Computed values

At the r2SCAN level, tetragonal ZrP2S6(201) surface [P4_2/m] (terminated by S over S) shows a calculated energy gap at the surface of 0.00 eV.

According to r2SCAN, the (100) surface of SrSiS3 [C2/m] (ending in Sr over 2 S) has a calculated energy gap at the surface of 2.55 eV.

At the r2SCAN level, α-CoC4N6(100) surface (terminated by N (out of 3 N) over half a layer of C, 2 N (out of 3 N) and Co) shows a calculated energy gap at the surface of 1.11 eV.

At the r2SCAN+U level, the (10-12) surface of Ba3Cr2MoO9 [P63/mmc] (ending in half a plane of Ba over BaO2) shows a calculated energy gap at the surface of 1.14 eV.

According to r2SCAN, rhombohedral B6O(01-12) surface [R-3m] (terminated by B over 2 B) has a calculated energy gap at the surface of 1.84 eV.

At the r2SCAN level, monoclinic Na2Pr4O2Cl9(10-1) surface [P2_1/m] (terminated by 2 Cl over Cl) (remark: 4f levels left out) shows a calculated energy gap at the surface of 0.71 eV.

According to r2SCAN, L-Mg2NF(100) surface (terminated by Mg2NF over Mg2NF) has a calculated energy gap at the surface of 2.38 eV.

According to r2SCAN, cubic Na3PSe4(100) surface (terminated by 2 Se over Na3P) has a calculated energy gap at the surface of 1.53 eV.

At the r2SCAN level, CaMgSi2O6 diopside(010) surface (terminated by half a layer of O over Ca) shows a calculated energy gap at the surface of 4.91 eV.

According to r2SCAN, alpha-Zr2O(PO4)2(10-1) surface (terminated by ZrO3 over O) has a calculated energy gap at the surface of 4.61 eV.

According to r2SCAN, double perovskite Sr2YSbO6(010) surface (terminated by O over O and SrO) has a calculated energy gap at the surface of 2.82 eV.

According to r2SCAN+rVV10, monoclinic Rb3BAs2(110) surface [C2/c] (terminated by RbAs over Rb) has a calculated energy gap at the surface of 1.64 eV.

According to r2SCAN, the (010) surface of Mg2InSbN4 [Pmn21] (ending in Mg2N2 over InSbN) has a calculated energy gap at the surface of 1.37 eV.

At the r2SCAN+rVV10 level, the (013) surface of Ba2ZnS3 [Pnma] (ending in Zn over Ba) shows a calculated energy gap at the surface of 2.28 eV.

At the r2SCAN level, the (001) surface of TbCuS2 [P21/c] (ending in half a plane of S over Cu) (remark: 4f levels left out) shows a calculated energy gap at the surface of 1.49 eV.

At the r2SCAN level, monoclinic ordered In0.5GaAl0.5O3(001) surface [C2/c] (terminated by O over 2 O) shows a calculated energy gap at the surface of 2.15 eV.